Computed values

CdSb2 [I4122] | r²SCAN+rVV10 | cell volume V (12 atoms) 377.3 Å³
Fe2Ni7 [P-62m] | r2SCAN | cell volume V (Z = 1) 97.80 Å³
Co2FeSi [Fm-3m] | MS2 | cell volume V (Z = 4) 174.9 Å³
Cu2Al4Te7 [C2] | r2SCAN | cell volume V (26 atoms) 760.8 Å³ | volume per atom 29.26 Å³
MnFeIn2O6 [P31m] | r²SCAN+U | cell volume V (Z = 3) 351.3 Å³
HfGa2-type TiAl2 | PET-MAD-S 1.6 (machine-learned potential) | cell volume V 376.9 Å³ | number of formula units Z 8 | volume per atom 15.71 Å³
Ge2C [P-3m1] | LDA | cell volume V 100.4 Å³ | number of atoms in the cell 6
NbTa4Mo [P-1] | HSE06 | cell volume V 105.7 Å³ | number of formula units Z 1 | volume per atom 17.61 Å³